Compound, Space group, System, Functional, Result
CaAu4Ag2, I4/mmm, -, PBEsol, frequency of the lowest Γ-point optical mode (negative values denote imaginary frequencies) 46.74 1/cm; basal-plane ρe-ph at 300 K 8.028 micro-ohm cm; phonon-induced electrical resistivity in the c direction at 300 K 11.63 micro-ohm cm; λe-ph 0.273; conduction-electron mean free path at 300 K 15.10 nm
cesium nickel bromide (Cs2NiBr5), I4mm, -, r2SCAN, frequency of the lowest Γ-point optical mode (negative values denote imaginary frequencies) 32.79 1/cm
Y-Cu-Ga-Al compound YCuGa2Al4, P4/mmm, -, PBEsol, frequency of the lowest Γ-point optical mode (negative values denote imaginary frequencies) 58.51 1/cm; basal-plane ρe-ph at 300 K 27.39 micro-ohm cm; phonon-induced electrical resistivity in the c direction at 300 K 37.88 micro-ohm cm; λe-ph 0.534; conduction-electron mean free path at 300 K 7.309 nm
Li6NO5I, F-43m, -, r2SCAN, frequency of the lowest Γ-point optical mode (negative values denote imaginary frequencies) 136.9 1/cm; average high-frequency dielectric constant 3.021; static refractive index n(0) averaged over directions 1.738; signed birefringence (nε − nω) 0.000
potassium nickel lead oxide (K2NiPbO4), P2/m, -, CHGNet 0.3.0 (machine-learned potential), frequency of the lowest Γ-point optical mode (negative values denote imaginary frequencies) 79.62 1/cm
ordered Hg0.5Zn0.5S, Cm, -, PET-OMat-S (machine-learned potential), frequency of the lowest Γ-point optical mode (negative values denote imaginary frequencies) 25.39 1/cm
Nb-Rh compound NbRh3, Pm-3m, -, PBEsol, frequency of the lowest Γ-point optical mode (negative values denote imaginary frequencies) 155.0 1/cm
ordered Hg0.8Cd0.2Se0.2Te0.8, R3m, +3.6% shear strain between [11-20] and [0001], PBEsol, frequency of the lowest Γ-point optical mode (negative values denote imaginary frequencies) 15.60 1/cm